- Ni9ZnAs2 (P4/mmm): SevenNet-0 (machine-learned potential) cell volume V (12 atoms) 137.1 Å³
- Pt₄AlGa₃Ge₄ (P-43m): vdW-DF2 cell volume V 245.9 Å³, number of atoms in the cell 12
- ZnBeTe₂ (P3m1): r2SCAN+rVV10 cell volume V (4 atoms) 101.0 Å³
- Au₂ZnGeSe₄ (I-4): PET-OMAD-S+D3(BJ) (machine-learned potential) cell volume V 372.5 Å³, number of formula units Z 2
- Fe₈O₉(OH)₆ (C2/m): r2SCAN+U+rVV10 cell volume V 530.7 Å³, number of atoms in the cell 58, volume per atom 9.150 Å³
- HfZn₃ (P4/mmm): HSEsol+SOC cell volume V 63.22 Å³, number of formula units Z 1
- Mg₃Hg₂Se₅ (I-4m2): r2SCAN+rVV10 cell volume V 543.8 Å³, number of atoms in the cell 20, volume per atom 27.19 Å³
- MgHg₂ZnSe₄ (R3m): PET-OMAD-S (machine-learned potential) cell volume V (hexagonal axes) 634.5 Å³, number of formula units Z 3, volume per atom 26.44 Å³
- WSeS (Pnnm): r2SCAN+rVV10 cell volume V (Z = 4) 233.0 Å³, volume per atom 19.42 Å³
- beryllium oxide (F-43m): PET-MAD-S 1.6 (machine-learned potential) cell volume V (Z = 4) 54.62 Å³, volume per atom 6.827 Å³
- wurtzite BeS (P63mc): AM05 cell volume V (4 atoms) 56.90 Å³
- LiSi₁₁BO₂₄ (P1): r²SCAN cell volume V 1523 Å³, number of atoms in the cell 74
- americium(III) chloride (P6₃/m): r²SCAN cell volume V (8 atoms) 202.6 Å³, volume per atom 25.32 Å³
- Y2O (Fddd): GGA-PBEsol cell volume V 465.7 Å³, number of formula units Z 8
- BaN₃Cl (P2₁/m): GGA-PBEsol cell volume V (Z = 2) 186.9 Å³
- SrTiO3 (P4mm): GGA-PBEsol cell volume V (Z = 1) 59.21 Å³
- Cd4SSe2Te (R3m): r²SCAN cell volume V (hexagonal axes) 564.4 Å³, number of formula units Z 3
- CaCu₂CdZn₂ (Cmmm): r²SCAN cell volume V (12 atoms) 208.7 Å³
- TmPdSn (Pnma): r²SCAN cell volume V (Z = 4) 255.8 Å³, volume per atom 21.32 Å³
- YSiGe (P6₃/mmc): PET-OMat-S (machine-learned potential) cell volume V 123.2 Å³, number of atoms in the cell 6, volume per atom 20.54 Å³
- CdSn₅O₆ (P4mm): r2SCAN+D3(BJ) cell volume V (Z = 1) 205.4 Å³
- Cu3Au-type Pt₃Ti: sX-LDA cell volume V (4 atoms) 57.74 Å³
- CoPd₂ (C2/m): r²SCAN cell volume V 166.2 Å³, number of formula units Z 4
- CdPb₃Cu₂O₆ (P4mm): rev-vdW-DF2 cell volume V (Z = 1) 189.5 Å³, volume per atom 15.79 Å³